Simulation summary

r2SCAN gives the Sr₃Sn₂O₇ (100) surface [Cmcm, orthorhombic] (terminated by O over Sr, from the bulk band edges) a surface EA of 1.51 eV.

PBEsol gives Y₃N₂ [R-3m, rhombohedral] a ρ × λ parallel to the c axis of 74.30 10⁻¹⁶ Ω m².

r2SCAN + SOC predicts that PIO₄ [C2/c, monoclinic] has a r²SCAN bandgap including SOC of 3.03 eV.

r2SCAN+U+rVV10 predicts that MnTiSe₄ [P2/m, monoclinic] has a magnetic moment of 0.52 μB/atom.

r2SCAN predicts that Zr₃Ru₂Cu [P4/mmm, tetragonal] has a 4d orbital population per Zr atom (occupied states) of 3.0, an occupied Zr 4d band centre relative to EF of -2.57 eV, a 4d orbital population per Ru atom (occupied states) of 7.4, an occupied Ru 4d band centre relative to EF of -2.72 eV, a 3d orbital population per Cu atom (occupied states) of 9.6 and an occupied Cu 3d band centre relative to EF of -3.34 eV.

PBEsol predicts that LiIr2NaO6 [R3] has a cell volume per atom of 10.3 A^3/atom.

r2SCAN+U shifted to the HSE06 gap predicts that MoO(SO₄) [P-1, triclinic] has an E_onset (direct absorption, α = 10/μm) of 1.83 eV and an ideal solar cell efficiency η (thickness L = 0.5 μm, direct absorption) of 26.7 %.

r2SCAN+rVV10 gives CuAu(101)/aluminum fluoride (11−20) (rhombohedral trifluoride structure) an interfacial separation of 2.21 Å.